First-principles data

HSE06+SOC run on SrGeV2O8 (C2/c, No. 15), mobile holes (h⁺) finished: thermopower at room temperature for a doping level of 1e+18 cm⁻³ = 706 μV K⁻¹, thermopower at room temperature for a doping level of 1e+19 cm⁻³ = 508 μV K⁻¹, thermopower at room temperature for a doping level of 1e+20 cm⁻³ = 310 μV K⁻¹, thermopower at room temperature for a doping level of 1e+21 cm⁻³ = 119 μV K⁻¹
r2SCAN+SOC run on DCPA (CaHPO4) (P1, No. 1), conduction electrons finished: thermopower at room temperature for a doping level of 1e+18 cm⁻³ = -412 μV K⁻¹, thermopower at room temperature for a doping level of 1e+19 cm⁻³ = -221 μV K⁻¹, thermopower at room temperature for a doping level of 1e+20 cm⁻³ = -73 μV K⁻¹
HSE06+SOC run on Cu2ZnO4 (I4_1/amd, No. 141), conduction electrons finished: thermopower at room temperature for a doping level of 1e+18 cm⁻³ = -683 μV K⁻¹, thermopower at room temperature for a doping level of 1e+19 cm⁻³ = -485 μV K⁻¹, thermopower at room temperature for a doping level of 1e+20 cm⁻³ = -287 μV K⁻¹, thermopower at room temperature for a doping level of 1e+21 cm⁻³ = -97 μV K⁻¹
r2SCAN+SOC run on Y3MgAlS7 (P63), electrons finished: thermopower at room temperature for a doping level of 1e+18 cm⁻³ = -647 μV K⁻¹, thermopower at room temperature for a doping level of 1e+19 cm⁻³ = -449 μV K⁻¹, thermopower at room temperature for a doping level of 1e+20 cm⁻³ = -255 μV K⁻¹, thermopower at room temperature for a doping level of 1e+21 cm⁻³ = -77 μV K⁻¹